{"formula": "V₂NiAu", "sg": "P4/mmm", "xc": "DFT (r2SCAN)", "ε2 at 0.5 eV excluding the intraband (Drude) term": 76, "ε2 at 0.75 eV excluding the intraband (Drude) term": 69, "ε2 at 1 eV excluding the intraband (Drude) term": 38, "ε2 at 1.25 eV excluding the intraband (Drude) term": 32, "ε2 at 1.5 eV excluding the intraband (Drude) term": 32, "ε2 at 2 eV excluding the intraband (Drude) term": 26}
{"formula": "Y3RhIr2In2Sn", "sg": "Amm2", "xc": "DFT (r2SCAN)", "ε2 at 3 eV excluding the intraband (Drude) term": 14, "ε2 at 5 eV excluding the intraband (Drude) term": 8.9}
{"formula": "DyNi₃Al₉", "sg": "R32", "xc": "DFT (r2SCAN)", "ε2 at 3 eV excluding the intraband (Drude) term": 24, "ε2 at 5 eV excluding the intraband (Drude) term": 8.5}
{"formula": "Sc₂Fe₅C₄", "sg": "Fmmm", "xc": "DFT (r2SCAN)", "ε2 at 0.5 eV excluding the intraband (Drude) term": 41, "ε2 at 0.75 eV excluding the intraband (Drude) term": 29, "ε2 at 1 eV excluding the intraband (Drude) term": 27, "ε2 at 1.25 eV excluding the intraband (Drude) term": 22, "ε2 at 1.5 eV excluding the intraband (Drude) term": 22, "ε2 at 2 eV excluding the intraband (Drude) term": 22}
{"formula": "MnGa₂", "sg": "P4/mmm", "xc": "DFT (r2SCAN)", "ε2 at 0.5 eV excluding the intraband (Drude) term": 37, "ε2 at 0.75 eV excluding the intraband (Drude) term": 14, "ε2 at 1 eV excluding the intraband (Drude) term": 8.5, "ε2 at 1.25 eV excluding the intraband (Drude) term": 11, "ε2 at 1.5 eV excluding the intraband (Drude) term": 8.6, "ε2 at 2 eV excluding the intraband (Drude) term": 12}
{"formula": "ScPdAg₂", "sg": "Pmmn", "xc": "DFT (r2SCAN)", "ε2 at 3 eV excluding the intraband (Drude) term": 13, "ε2 at 5 eV excluding the intraband (Drude) term": 7.1}
{"formula": "MgRh₂Ga₂", "sg": "P4/mbm", "xc": "DFT (r2SCAN)", "ε2 at 0.5 eV excluding the intraband (Drude) term": 47, "ε2 at 0.75 eV excluding the intraband (Drude) term": 28, "ε2 at 1 eV excluding the intraband (Drude) term": 22, "ε2 at 1.25 eV excluding the intraband (Drude) term": 20, "ε2 at 1.5 eV excluding the intraband (Drude) term": 17, "ε2 at 2 eV excluding the intraband (Drude) term": 14}
{"formula": "Sr₂ZnBiSb", "sg": "P2₁/m", "xc": "r2SCAN+rVV10", "ε2 at 0.5 eV excluding the intraband (Drude) term": 2.4, "ε2 at 0.75 eV excluding the intraband (Drude) term": 3.0, "ε2 at 1 eV excluding the intraband (Drude) term": 3.7, "ε2 at 1.25 eV excluding the intraband (Drude) term": 5.1, "ε2 at 1.5 eV excluding the intraband (Drude) term": 5.5, "ε2 at 2 eV excluding the intraband (Drude) term": 7.9}
{"formula": "Y₃Tl₅", "sg": "Cmcm", "xc": "DFT (r2SCAN)", "ε2 at 0.5 eV excluding the intraband (Drude) term": 78, "ε2 at 0.75 eV excluding the intraband (Drude) term": 51, "ε2 at 1 eV excluding the intraband (Drude) term": 46, "ε2 at 1.25 eV excluding the intraband (Drude) term": 34, "ε2 at 1.5 eV excluding the intraband (Drude) term": 30, "ε2 at 2 eV excluding the intraband (Drude) term": 21}
{"formula": "MgIr₇", "sg": "Fm-3m", "xc": "DFT (r2SCAN)", "ε2 at 0.5 eV excluding the intraband (Drude) term": 170, "ε2 at 0.75 eV excluding the intraband (Drude) term": 106, "ε2 at 1 eV excluding the intraband (Drude) term": 58, "ε2 at 1.25 eV excluding the intraband (Drude) term": 49, "ε2 at 1.5 eV excluding the intraband (Drude) term": 40, "ε2 at 2 eV excluding the intraband (Drude) term": 29}
{"formula": "Ti2InC", "sg": "P63/mmc", "xc": "DFT (r2SCAN)", "ε2 at 0.5 eV excluding the intraband (Drude) term": 24, "ε2 at 0.75 eV excluding the intraband (Drude) term": 32, "ε2 at 1 eV excluding the intraband (Drude) term": 25, "ε2 at 1.25 eV excluding the intraband (Drude) term": 18, "ε2 at 1.5 eV excluding the intraband (Drude) term": 21, "ε2 at 2 eV excluding the intraband (Drude) term": 23}
{"formula": "Hf₄Fe₃Cu", "sg": "P4/mmm", "xc": "DFT (r2SCAN)", "ε2 at 3 eV excluding the intraband (Drude) term": 17, "ε2 at 5 eV excluding the intraband (Drude) term": 11}